Calculated properties

According to r2SCAN with HSE06 band edges, Ge_{P} in 2-manganese tetraphosphide (site 2i at 0.4 0.3 0.96, in the growth that favours it most) has a defect formation energy at mid-gap of 0.68 eV.

According to r2SCAN+U, triclinic BiMnO5V (P-1, #2) (at 600 K) has a median mean free path of heat carriers of 16 nm, a κ-weighted median phonon speed of 2.2 km/s and a median τ of heat-carrying phonons of 6.8 ps.

At the r²SCAN level, NiRh5Ga6 (C2/m) shows an ε_1 at 633 nm of 1.5 and an imaginary part of the dielectric constant at a wavelength of 633 nm of 13.

At the r2SCAN with HSE06 band edges level, H_{i} in orthorhombic Ag2BiSbSe4 (Imma, #74) (in the growth that favours it most) shows a defect formation energy at mid-gap of 1.66 eV.

At the r2SCAN+rVV10 level, Pb2BiAuTe2S3 (Pmmn) shows a Drude plasma frequency of 2.23 eV, an rms Fermi velocity ⟨v_F²⟩^(1/2) of 8.46 ×10⁵ m/s, an interconnect figure of merit ρλ of 86.3 ×10⁻¹⁶ Ω m², a ħω_p,min of 0.13 eV, a plasma frequency along the direction where it is highest of 2.93 eV and a ρλ product along the best axis of 51.2 ×10⁻¹⁶ Ω m².

At the r²SCAN level, monoclinic Ga2Pd3Sc2 (C2/m, #12) shows a DOS at the Fermi level of 0.50 per eV per atom.

According to r2SCAN+rVV10, monoclinic ordered RbBr0.2Cl0.8 (C2/m, #12) has a b-axis hole effective mass of 1.8 m_0 and a m_h* along a of 44 m_0.

At the r²SCAN level, hexagonal FeGeMn (P-62m, #189) shows an imaginary part of the dielectric constant due to interband transitions at 3 eV of 13 and an imaginary part of the dielectric constant due to interband transitions at 5 eV of 9.8.

According to r²SCAN, tetragonal As5Cu2KLiMn5 (P4/nmm, #129) has a largest local moment of 3.96 μ_B, a μ_0M_s of 0.00 T, a spin polarization ratio at the Fermi energy (absolute value) of 0.00 % and an E(lowest non-FM order) − E(FM) of -333 meV per magnetic atom.

At the r²SCAN level, cubic Ba2PdPtZn6 (Fm-3m, #225) shows a DOS at the Fermi level of 0.38 per eV per atom.

According to r2SCAN+rVV10, cubic Br3Ca3P (I4132, #214) has a mean Bader basin volume V_Bader of Ca of 13.9 Å3, a mean Bader basin volume V_Bader of P of 37.8 Å3 and a mean Bader basin volume V_Bader of Br of 39.9 Å3.

According to r2SCAN with HSE06 band edges, N_{S} in monoclinic CaGa3LaS7 (P21, #4) (site 2a at 0.3 0.62 0.73) (remark: further charges may be stable) has a zero-phonon line for electron capture in charge state 0 of 2.72 eV, a reorganisation energy λ for electron capture by a centre of charge 0 of 0.57 eV, a mean phonon energy ħω for electron capture at q = 0 of 24 meV, a HR factor S, lower limit (e⁻ capture, charge state 0) of 23.5, a classical nonradiative multiphonon (NMP) barrier for electron capture in charge state 0 of 2.03 eV and a peak emission energy E_em for electron capture at charge 0 (if radiative) of 2.15 eV.